crystal	space group	theory	remark	result
NbVCo6	R3m	r²SCAN	-	cell volume (hexagonal axes) 824.4 Å³; number of atoms in the cell 72; volume per atom 11.45 Å³
Ba3GeS4O	R3m	GGA-PBEsol	-	volume of the unit cell (hexagonal axes) 748.5 Å³; number of formula units Z 3
Sn4S5TeSe2	Cm	MACE-MPA-0 (machine-learned potential)	-	unit-cell volume 630.8 Å³; number of formula units Z 2
La10MgCd	I4/mmm	MACE-MPA-0 (machine-learned potential)	-	cell volume V 831.1 Å³; number of atoms in the cell 24
thallium fluoride	Fm-3m	LDA	-	conventional cell volume (8 atoms) 157.1 Å³
LiCoV4O8	R-3m	r²SCAN	-	unit cell volume (hexagonal axes) 852.6 Å³; number of formula units Z 6; volume per atom 10.15 Å³
MnP-type nickel germanide	-	r²SCAN	-	unit-cell volume 106.3 Å³; number of formula units Z 4; volume per atom 13.29 Å³
BaLaFeSnO6	Pc	PET-OMat-S (machine-learned potential)	not the ground state	unit cell volume 273.4 Å³; number of atoms in the cell 20
Ta2W2Ir	I4/mmm	GGA-PBEsol	-	unit cell volume 161.5 Å³; number of atoms in the cell 10
BaScO3	Pm-3m	r²SCAN	-	unit cell volume 72.90 Å³; number of formula units Z 1
CaLa2Zr	P-3m1	optB88-vdW	-	cell volume (Z = 1) 137.0 Å³
alpha-tin	-	PW91	-	conventional cell volume (8 atoms) 293.8 Å³
Mg4Sb2O9	P-3c1	r²SCAN	-	unit cell volume (30 atoms) 323.1 Å³
MgZnGe2O6	Cm	GGA-PBEsol	-	volume of the conventional unit cell (20 atoms) 219.7 Å³
ordered Sn0.25Ge0.125Si0.625	R3m	rev-vdW-DF2	-	cell volume (hexagonal axes, 24 atoms) 587.0 Å³
CdSnSSe	P4/mmm	MACE-MPA-0 (machine-learned potential)	-	conventional cell volume 97.52 Å³; number of formula units Z 1; volume per atom 24.38 Å³
ordered Zr2.5Ti0.5Sn	I4/mmm	GGA-PBEsol	-	cell volume V 333.2 Å³; number of atoms in the cell 16
Na3LiSn2O6	C2/m	r²SCAN	-	volume of the conventional unit cell 275.3 Å³; number of atoms in the cell 24; volume per atom 11.47 Å³
Al2CGe	P63/mmc	MACE-MPA-0 (machine-learned potential)	-	unit cell volume 111.6 Å³; number of atoms in the cell 8
Ca2GaIO6	R3	r²SCAN	-	unit cell volume (hexagonal axes) 444.6 Å³; number of formula units Z 3; volume per atom 14.82 Å³
GaAl2P2As	P3m1	PET-OMat-S (machine-learned potential)	-	cell volume V 130.4 Å³; number of atoms in the cell 6
NbWIr6	P-6m2	PET-OMAD-S (machine-learned potential)	-	unit cell volume 115.4 Å³; number of atoms in the cell 8
TiAsPS6	R3	r2SCAN+D3(BJ)	-	cell volume V (hexagonal axes, Z = 3) 612.1 Å³; volume per atom 22.67 Å³
In6N5As	P31m	r²SCAN	-	unit-cell volume (12 atoms) 207.6 Å³; volume per atom 17.30 Å³
TiMo7	P2/m	SevenNet-0 (machine-learned potential)	-	volume of the unit cell 127.5 Å³; number of atoms in the cell 8
MnTeO4	I41md	r2SCAN+U	-	cell volume V (Z = 4) 281.5 Å³
CaB2SiO6	R-3	r²SCAN	-	unit cell volume (hexagonal axes, Z = 3) 282.6 Å³
CuNi3	Pm-3m	PET-OMat-S (machine-learned potential)	-	cell volume 43.87 Å³; number of atoms in the cell 4
K2Ag4BiAs	Pmm2	r2SCAN+SOC	-	volume of the conventional unit cell (8 atoms) 223.4 Å³
CrAu3	Pm-3m	GGA-PBEsol	-	unit cell volume 66.11 Å³; number of atoms in the cell 4; volume per atom 16.53 Å³
PbHfS3	R3c	r2SCAN+rVV10	-	volume of the unit cell (hexagonal axes) 708.0 Å³; number of formula units Z 6
WRu	P4/mmm	r²SCAN	-	volume of the conventional unit cell 29.45 Å³; number of atoms in the cell 2; volume per atom 14.72 Å³